Computed values

- BaBiP (space group Cmcm, No. 63): r2SCAN+rVV10 intensity reflection coefficient at 450 nm 36 %, intensity reflection coefficient at 550 nm 57 %, intensity reflection coefficient at 633 nm 67 %, intensity reflection coefficient at 650 nm 68 %
- Ba3Bi3Ge2 (space group C2/m, No. 12): r2SCAN+rVV10 intensity reflection coefficient at 450 nm 45 %, intensity reflection coefficient at 550 nm 41 %, intensity reflection coefficient at 633 nm 43 %, intensity reflection coefficient at 650 nm 44 %
- AsBi3Te4Y8 (space group R-3m, No. 166): r2SCAN+rVV10 intensity reflection coefficient at 450 nm 32 %, intensity reflection coefficient at 550 nm 31 %, intensity reflection coefficient at 633 nm 27 %, intensity reflection coefficient at 650 nm 26 %
- Ga2Pt2Sr (space group I4/mmm, No. 139): r²SCAN intensity reflection coefficient at 450 nm 49 %, intensity reflection coefficient at 550 nm 64 %, intensity reflection coefficient at 633 nm 61 %, intensity reflection coefficient at 650 nm 61 %
- Cu3O4Sn (space group I-42m, No. 121): r2SCAN+U intensity reflection coefficient at 450 nm 12 %, intensity reflection coefficient at 550 nm 12 %, intensity reflection coefficient at 633 nm 12 %, intensity reflection coefficient at 650 nm 13 %
- Al2Ga5 (space group C2/c, No. 15): r²SCAN intensity reflection coefficient at 450 nm 86 %, intensity reflection coefficient at 550 nm 83 %, intensity reflection coefficient at 633 nm 82 %, intensity reflection coefficient at 650 nm 82 %
- CdZr (space group P4/nmm, No. 129): r²SCAN intensity reflection coefficient at 450 nm 53 %, intensity reflection coefficient at 550 nm 58 %, intensity reflection coefficient at 633 nm 54 %, intensity reflection coefficient at 650 nm 54 %
- SiZr5 (space group Cmmm, No. 65): r²SCAN intensity reflection coefficient at 450 nm 52 %, intensity reflection coefficient at 550 nm 57 %, intensity reflection coefficient at 633 nm 59 %, intensity reflection coefficient at 650 nm 59 %
- Pd8Pt2Sn (space group C2/m): r²SCAN intensity reflection coefficient at 450 nm 63 %, intensity reflection coefficient at 550 nm 67 %, intensity reflection coefficient at 633 nm 71 %, intensity reflection coefficient at 650 nm 71 %
- BiMn2O6Sr (space group I4mm, No. 107): r2SCAN+U intensity reflection coefficient at 450 nm 12 %, intensity reflection coefficient at 550 nm 11 %, intensity reflection coefficient at 633 nm 22 %, intensity reflection coefficient at 650 nm 22 %
- Y3Mg11 (space group Immm): r²SCAN intensity reflection coefficient at 450 nm 60 %, intensity reflection coefficient at 550 nm 61 %, intensity reflection coefficient at 633 nm 59 %, intensity reflection coefficient at 650 nm 58 %
- Cu2La2Si (space group Cmmm, No. 65): r²SCAN intensity reflection coefficient at 450 nm 56 %, intensity reflection coefficient at 550 nm 55 %, intensity reflection coefficient at 633 nm 50 %, intensity reflection coefficient at 650 nm 50 %
- Ba3Sr2Pt2 (space group C2/m): r²SCAN intensity reflection coefficient at 450 nm 27 %, intensity reflection coefficient at 550 nm 50 %, intensity reflection coefficient at 633 nm 57 %, intensity reflection coefficient at 650 nm 57 %
- AuGaY2 (space group P4/mmm, No. 123): r²SCAN intensity reflection coefficient at 450 nm 49 %, intensity reflection coefficient at 550 nm 57 %, intensity reflection coefficient at 633 nm 61 %, intensity reflection coefficient at 650 nm 60 %
- AsLa2O2 (space group I4/mmm, No. 139): r²SCAN intensity reflection coefficient at 450 nm 16 %, intensity reflection coefficient at 550 nm 9 %, intensity reflection coefficient at 633 nm 13 %, intensity reflection coefficient at 650 nm 26 %
- AlRuTaV (space group F-43m, No. 216): r²SCAN intensity reflection coefficient at 450 nm 56 %, intensity reflection coefficient at 550 nm 53 %, intensity reflection coefficient at 633 nm 54 %, intensity reflection coefficient at 650 nm 56 %
- Ge2NiP3 (space group Imm2, No. 44): r²SCAN intensity reflection coefficient at 450 nm 46 %, intensity reflection coefficient at 550 nm 43 %, intensity reflection coefficient at 633 nm 39 %, intensity reflection coefficient at 650 nm 39 %
- LaRhGe2Si (space group I4mm): r²SCAN intensity reflection coefficient at 450 nm 49 %, intensity reflection coefficient at 550 nm 54 %, intensity reflection coefficient at 633 nm 54 %, intensity reflection coefficient at 650 nm 54 %
- V6CoPt (space group Pm-3): r²SCAN intensity reflection coefficient at 450 nm 62 %, intensity reflection coefficient at 550 nm 67 %, intensity reflection coefficient at 633 nm 71 %, intensity reflection coefficient at 650 nm 70 %
- Mo2NbTa (space group Fm-3m, No. 225): r²SCAN intensity reflection coefficient at 450 nm 54 %, intensity reflection coefficient at 550 nm 52 %, intensity reflection coefficient at 633 nm 56 %, intensity reflection coefficient at 650 nm 57 %
- BaAgGa (space group P213): r²SCAN intensity reflection coefficient at 450 nm 51 %, intensity reflection coefficient at 550 nm 57 %, intensity reflection coefficient at 633 nm 56 %, intensity reflection coefficient at 650 nm 55 %
- Mg3Ti2Zr2 (space group Cmmm, No. 65): r²SCAN intensity reflection coefficient at 450 nm 70 %, intensity reflection coefficient at 550 nm 70 %, intensity reflection coefficient at 633 nm 68 %, intensity reflection coefficient at 650 nm 68 %
- MgPt2Si (space group Cmcm): r²SCAN intensity reflection coefficient at 450 nm 48 %, intensity reflection coefficient at 550 nm 48 %, intensity reflection coefficient at 633 nm 51 %, intensity reflection coefficient at 650 nm 53 %
- ZnAs (space group P-1): r²SCAN intensity reflection coefficient at 450 nm 42 %, intensity reflection coefficient at 550 nm 42 %, intensity reflection coefficient at 633 nm 40 %, intensity reflection coefficient at 650 nm 40 %